Q: What does r2SCAN give for Ce₃As₂N₂ (space group C2/m, #12)?
A: The conventional cell volume is 291.9 Å³, the number of formula units Z is 2 and the volume per atom is 20.85 Å³.

Q: What does r2SCAN+rVV10 give for CdBeTe₂ (space group P4₁2₁2, #92)?
A: The unit cell volume (16 atoms) is 464.2 Å³.

Q: What does PBEsol give for TaPt (space group Pm-3m)?
A: The cell volume V (2 atoms) is 33.11 Å³.

Task: estimate the rev-vdW-DF2 result for TaWN₂ (space group Pmm2, #25).
Answer: unit cell volume (4 atoms) 41.83 Å³

Q: What does SevenNet-0 (machine-learned potential) give for Ti₂CO (space group P6̄m2, #187)?
A: The unit-cell volume is 40.25 Å³ and the number of formula units Z is 1.

Task: estimate the PBEsol result for ScKS₂ (space group R3̄m, #166).
Answer: unit-cell volume (hexagonal axes) 266.9 Å³ and number of atoms in the cell 12

Task: estimate the rVV10 result for MgS (space group F4̄3m, #216).
Answer: unit cell volume 183.8 Å³, number of atoms in the cell 8 and volume per atom 22.97 Å³

Task: estimate the rVV10 result for PoSe₂ (space group C2/m, #12).
Answer: volume of the conventional unit cell (6 atoms) 179.0 Å³

Q: What does PBE give for GaAlSb₂ (space group R3m, #160)?
A: The cell volume (hexagonal axes, 12 atoms) is 362.8 Å³.

Task: estimate the PBEsol result for Ta5Rh (space group P4/mmm).
Answer: unit cell volume 101.6 Å³ and number of formula units Z 1

Task: estimate the r2SCAN result for Ga2TiO5 (space group Pnma).
Answer: conventional cell volume 354.9 Å³, number of atoms in the cell 32 and volume per atom 11.09 Å³

Q: What does r2SCAN give for Dy2Ni2Sn (space group P4/mbm)?
A: The unit-cell volume is 194.6 Å³ and the number of atoms in the cell is 10.